| crystal | space group | theory | remark | result |
|---|---|---|---|---|
| Ti₃VCrN₅ | No. 160 | HSE | doubtful | unit cell volume (hexagonal axes) 276.1 Å³; number of formula units Z 3 |
| TlAlI₄ | No. 14 | r²SCAN+rVV10 | - | cell volume V 990.7 Å³; number of formula units Z 4; volume per atom 41.28 Å³ |
| PrZnPO | No. 166 | GGA-PBEsol | - | conventional cell volume (hexagonal axes, 24 atoms) 405.1 Å³ |
| Sm2Rh15 | R-3m | GGA-PBE | - | unit-cell volume (hexagonal axes, Z = 3) 820.1 Å³ |
| HfMoSe2Te2 | P-6m2 | BEEF-vdW | - | cell volume V 157.9 Å³; number of atoms in the cell 6; volume per atom 26.32 Å³ |
| CsZnPH4Br4 | P21/c | r²SCAN | - | volume of the conventional unit cell (44 atoms) 1078 Å³ |
| MgCd₃ZnTe₅ | No. 160 | GGA-PBEsol | - | unit cell volume (hexagonal axes) 981.6 Å³; number of formula units Z 3 |
| CaZnBiSb | No. 139 | r²SCAN | - | volume of the unit cell 431.0 Å³; number of atoms in the cell 16 |